Calculated properties

Compound; Space group; Case; Method; Result; experimental value
As1 Nd1 O1 Zn1; P4/nmm, no. 129; n-type carriers; HSE06; "thermopower at 600 K for a doping level of 1e+18 cm⁻³ -504 μV K⁻¹; thermopower at 600 K for a doping level of 1e+19 cm⁻³ -314 μV K⁻¹; thermopower at 600 K for a doping level of 1e+20 cm⁻³ -167 μV K⁻¹; thermopower at 600 K for a doping level of 1e+21 cm⁻³ -67 μV K⁻¹"; -
Se1 Sn1; I4/m, no. 87; at 300 K; r2SCAN+rVV10; "phononic part of the thermal conductivity 1.2 W/m·K; lattice thermal conductivity κ_l in the absence of isotopic disorder 1.2 W/m·K; phonon thermal conductivity for a grain size of 100 nm 1.0 W/m·K; lattice heat diffusivity 0.99 mm²/s; volumetric heat capacity at constant volume 1.24 MJ/(m³ K); C_v-weighted anharmonic phonon linewidth as % of frequency 3.4"; Se1 Sn1 (Pnma): thermal conductivity = 1.8 W/(m K) (single crystal, 298 K, lattice part, near-stoichiometric crystal)
Bi3 Fe3 O12 Sr1 Ti1; R3, no. 146; -; BEEF-vdW; maximum atom-resolved spin moment 3.960 μ_B; -
Ir1 Rh1 W1; P2_1/m, no. 11; -; r²SCAN; mean atomic volume 14.4 Å³ per atom; -